r2SCAN meta-GGA gives P on Si's site next to Ti on Si's site in beta-Si3N4 [P63/m] a ΔE relative to the closest pair (lowest found, q = +1, d = 3.89 Å) of 0.25 eV.